Simulation summary

r2SCAN+rVV10 run on WS2(0001)/rhombohedral Al2O3(0001), fit 2 finished: ideal work of separation (W_sep) = 0.457 J/m², minimum interfacial distance = 2.67 Å, interfacial dipole = -0.467 eV